crystal  functional  Voigt–Reuss–Hill shear modulus [GPa]  modulus of elasticity (Hill average) [GPa]  stiffness matrix element C11 [GPa]  stiffness matrix element C12 [GPa]  stiffness matrix element C13 [GPa]
anti-K2NiF4-type Bi₂Ba₄O  DFT (PBEsol)  20.52  51.79  73.67  19.44  20.29